Computed values

Calculations on cubic HfNbMnFe in No. 216 with r2SCAN yield a Hf 5d partial density of states at the Fermi level per eV per Hf atom of 0.14, a Nb 4d partial density of states at the Fermi level per eV per Nb atom of 0.25, a Mn 3d partial density of states at the Fermi level per eV per Mn atom of 0.34 and a Fe 3d partial density of states at the Fermi level per eV per Fe atom of 0.46.
With r2SCAN, we obtain for CaNiGa2 in Cmcm a Ca 3d partial density of states at the Fermi level per eV per Ca atom of 0.34, a Ni 3d partial density of states at the Fermi level per eV per Ni atom of 0.42, a Ga 4s partial density of states at the Fermi level per eV per Ga atom of 0.049 and a Ga 4p partial density of states at the Fermi level per eV per Ga atom of 0.40.